Calculated properties

r2SCAN run on monoclinic GeSrW4 [P21/m] finished: unit cell volume = 1502 Å³, number of atoms in the cell = 72, volume per atom = 20.86 Å³